We ran r²SCAN+U shifted to the HSE06 gap on NaZnVCl₆ (P-31c, no. 163) and found that its RI at 589 nm (polarization ⊥ c) is 1.88 and its c-axis refractive index at 589 nm is 1.83.